CaY4Si3O13 (P63) was studied in DFT (r2SCAN), where its hydrostatic bulk modulus equals 137 GPa.
Within DFT (r2SCAN), an orthorhombic intermetallic Mn4Ir2PtGa(001) slab (Imm2) is found to have a surface energy of 1.69 J/m2.
SrCaTi2O6 (Pmc21) (at 300 K) was studied in DFT (r2SCAN), where its lattice thermal conductivity (a) equals 3.8 W/(m K), its lattice thermal conductivity (b) equals 3.1 W/(m K) and its lattice thermal conductivity (c) equals 3.4 W/(m K).
Within r2SCAN+rVV10, triclinic C24H27NO6 (P1) is found to have a shear modulus of 4.6 GPa, a Young's modulus of 12.3 GPa, a Poisson ratio of 0.34, a density of 1.38 g/cm³, a hydrostatic bulk modulus of 12.6 GPa and a universal anisotropy index of 1.9.
In the lab, ZrS2 (P-3m1) shows a band gap of 1.82 eV. rhombohedral zirconium sulfide (ZrS2) (R-3m) was studied in TASK, where its computed band gap equals 1.60 eV.
Within r2SCAN+rVV10, I4_1/amd GdVO4 (100) covered by P-62m CaAgAs (10-10) is found to have a work of separation of 0.81 J/m², a shortest distance across of 2.29 Å and an interface dipole of -1.00 eV.
Within hybrid DFT (HSE06), monoclinic intermetallic AgZnBi (C2/m) is found to have an energy of formation of 0.03 eV/atom.
CrRh6Ir2 (C2/m) was studied in DFT (r2SCAN), where its mean Bader basin volume (Cr) equals 9.2 Å³, its mean Bader basin volume (Rh) equals 13.8 Å³ and its mean Bader basin volume (Ir) equals 15.8 Å³.
Within DFT (r2SCAN), K2LiBO3 (C2) is found to have a mean Bader basin volume (K) of 18.7 Å³, a mean Bader basin volume (Li) of 2.9 Å³, a mean Bader basin volume (B) of 1.8 Å³ and a mean Bader basin volume (O) of 17.4 Å³.
Within DFT (r2SCAN), an orthorhombic intermetallic Ca3Zn(100) slab (Cmcm) (Ca3Zn termination above Ca3Zn) is found to have an outer atoms move out from slab middle (Ca) of -0.04 Å and an outer atoms move out from slab middle (Zn) of -0.21 Å.
CeTh7O16 (Fm-3m) was studied in DFT (r2SCAN), where its density equals 9.64 g/cm³, its energy above competing phases equals 4 meV/atom and its cohesive energy equals 7.92 eV/atom.
Within PET-OMAD-S+D3(BJ) (machine-learned potential), RbKBaSrCl6 (R3) is found to have a shear modulus (Hill average) of 9.32 GPa, a Young's modulus (Hill average) of 24.52 GPa, an elastic constant C11 of 36.92 GPa, an elastic constant C12 of 24.72 GPa, an elastic constant C13 of 13.91 GPa and an elastic constant C33 of 27.03 GPa.
hexagonal intermetallic Au2Al2Sn (P6_3/mmc) was studied in DFT (r2SCAN), where its electrons per atom (filled shells, Sn 5p) equals 2.8 and its band centre from the Fermi level (filled shells, Sn 5p) equals -3.55 eV.
A neutral arsenic monovacancy (V_As) in monoclinic H2MnAsO5 (C2/c) (cell size N_atoms = 36) was studied in SCAN+rVV10 (remark: not the ground state; doubtful), where its net spin moment of the cell equals 11 μB and its largest spin moment on one atom equals 3.400 μB.
Within r2SCAN+rVV10, I4_1/amd TiO2 (112) covered by C2/m Ta2Te3 (20-1) (remark: this method failed a lab check: work of separation) is found to have a work of separation of 0.26 J/m².
Tin incorporated on the antimony sublattice (Sn_Sb) in orthorhombic PtSiSb (Pbca) was studied in r2SCAN with HSE06 band edges, where its transition level above valence band (0/-1) equals 0.00 eV and its transition level below conduction band (0/-1) equals 0.38 eV.